| compound | space group | method | result |
|---|---|---|---|
| inverse perovskite Sc3InN | - | HSE | volume of the unit cell 88.06 Å³; number of atoms in the cell 5 |
| KGaSSe | C2/m | rVV10 | volume of the unit cell (Z = 4) 424.7 Å³ |
| diplatinum silicide | P-62m | GGA-PBEsol | volume of the conventional unit cell 129.3 Å³; number of atoms in the cell 9 |
| RbSrRhF6 (rubidium strontium rhodium fluoride) | F-43m | HSE | unit cell volume (36 atoms) 543.9 Å³ |
| Ta-Au compound TaAu | Pmma | PET-OMat-S (machine-learned potential) | unit cell volume (Z = 2) 70.44 Å³ |
| Mg-Sc-Mn compound MgSc3Mn2 | P4/mmm | GGA-PBEsol | unit cell volume 108.8 Å³; number of atoms in the cell 6 |
| WRuO4 (tungsten ruthenium oxide) | Cmmm | r²SCAN | unit-cell volume (12 atoms) 130.2 Å³ |
| Pb2AlNbO6 | P4/mmm | GGA-PBEsol | volume of the conventional unit cell (10 atoms) 121.9 Å³ |